Computed values

We ran DFT-PBEsol on Ru3Ni (space group Pmmm) and found that its unit cell volume is 50.73 Å³ and its number of atoms in the cell is 4.

When InSb2 (indium antimonide) (space group P-3m1) is calculated with DFT-r2SCAN, the unit cell volume (3 atoms) is 86.85 Å³.

When SrCoI4 (strontium cobalt iodide) (space group I4_1/a) is calculated with r2SCAN+U+rVV10, the conventional cell volume is 899.5 Å³ and the number of atoms in the cell is 24.

When MgSc2ZrO6 (magnesium scandium zirconium oxide) (space group R3) is calculated with SevenNet-0 (machine-learned potential), the cell volume V (hexagonal axes) is 359.6 Å³ and the number of formula units Z is 3.

We ran PBE+U on intermetallic Eu12Co6Sn (space group Im-3) and found that its unit cell volume (38 atoms) is 1145 Å³ and its volume per atom is 30.13 Å³.

When BaCdO2 (barium cadmium oxide) (space group P4/mmm) is calculated with DFT-HSE06, the cell volume V (Z = 1) is 69.43 Å³.

We ran r2SCAN+rVV10 on Br1 I2 Si1 (space group Pnma) and found that its cell volume V is 1248 Å³ and its number of formula units Z is 8.

We ran DFT-r2SCAN on Er5C2N2 (space group R-3m) and found that its volume of the unit cell (hexagonal axes, 27 atoms) is 464.7 Å³.

When Pd6Te3Se (space group R3) is calculated with PET-OMat-S (machine-learned potential), the cell volume V (hexagonal axes) is 638.7 Å³, the number of atoms in the cell is 30 and the volume per atom is 21.29 Å³.

We ran DFT-r2SCAN on C1 N2 Nb3 (space group P6_3/mcm) and found that its unit-cell volume is 129.7 Å³ and its number of atoms in the cell is 12.

We ran DFT-PBEsol on Ta4Nb3C7 (tantalum niobium carbide) (space group R3m) and found that its cell volume V (hexagonal axes) is 461.3 Å³ and its number of formula units Z is 3.

We ran r2SCAN+rVV10 on GST225 (space group Cm) and found that its volume of the unit cell (Z = 2) is 555.5 Å³.

When PbZnInCl5 (lead zinc indium chloride) (space group C2/c) is calculated with r2SCAN+rVV10, the unit-cell volume (Z = 4) is 961.0 Å³.

We ran DFT-PBEsol on InAl3As4 (space group P-43m) and found that its cell volume (8 atoms) is 192.9 Å³.

When Ga2AlN3 (space group Cmc21) is calculated with r2SCANh, the volume of the conventional unit cell (Z = 4) is 263.3 Å³ and the volume per atom is 10.97 Å³.

When Nb4MnCrB4 (niobium manganese chromium boride) (space group P4/m) is calculated with DFT-HSE06, the volume of the unit cell (10 atoms) is 111.8 Å³.

We ran r2SCAN+rVV10 on Pb23CrSn8Te32 (lead chromium tin telluride) (space group Cm) and found that its volume of the unit cell is 4271 Å³ and its number of formula units Z is 2.

We ran DFT-HSE06 on Ba2Zr7O16 (barium zirconium oxide) (space group R-3) and found that its unit cell volume (hexagonal axes, Z = 3) is 978.8 Å³.

We ran DFT-PBE on SnPbGe2 (space group P-4m2) and found that its unit cell volume (4 atoms) is 126.8 Å³.

When LaPdAs (lanthanum palladium arsenide) (space group P6_3/mmc) is calculated with PET-OMAD-S (machine-learned potential), the cell volume V is 130.8 Å³, the number of atoms in the cell is 6 and the volume per atom is 21.80 Å³.

When T′-phase lanthanum copper oxide is calculated with PET-OMat-S (machine-learned potential), the unit cell volume (14 atoms) is 203.9 Å³.

We ran r2SCAN+D3(BJ)-ATM on intermetallic DyZnTl (space group P6_3/mmc) and found that its unit-cell volume is 136.9 Å³ and its number of formula units Z is 2.

When La3CrAs5 (lanthanum chromium arsenide) (space group P6_3/mcm) is calculated with DFT-PBE, the cell volume (18 atoms) is 414.5 Å³.

When Mg6 N1 P1 Sb2 (space group Fm-3m) is calculated with DFT-r2SCAN, the unit cell volume is 772.8 Å³ and the number of formula units Z is 4.